DFT results

manganese(II) niobate (MnNb2O6) (C2/m)
functional: MS2
remark: other calculations of this phase find no net moment
net moment: 5.00 μB/formula unit

In1 Sb1 Te3 (R3m)
functional: r2SCANh
magnetic moment per formula unit: 0.00 μB

Hg1 I2 In2 Te3 (C2)
functional: r2SCAN+rVV10
magnetic moment: 0.00 μB/formula unit

RhPt3Sb8 (P2/m)
functional: r2SCAN+rVV10
magnetic moment: 0.00 μB/formula unit

Cr2 Pd3 Pt5 (Pm)
functional: HSE06
remark: not the ground state; doubtful: the cell isn't fully relaxed
net magnetic moment per formula unit: 6.44 μB

Mn1 Ru1 Sn4 (I422)
functional: r2SCAN
remark: the magnetic order is undecided
net moment per formula unit: 3.36 μB

Nb4CN2 (P2/m)
functional: r2SCAN
net moment: 0.00 μB/formula unit

TaIr (Cmcm)
functional: r2SCAN
magnetic moment: 0.00 μB/formula unit

Ag3 F12 Mg4 (Im-3)
functional: r2SCAN
net moment: 1.00 μB/formula unit

Ru1 Si2 Th1 (P21/m)
functional: r2SCAN
total spin moment: 0.00 μB/formula unit

Bi1 Mn15 Ni16 (Fm-3m)
functional: r2SCAN
magnetic moment: 72.19 μB/formula unit

usovite-type Ba2CaCuCr2F14
functional: r2SCAN+U
magnetic moment per formula unit: 5.0 μB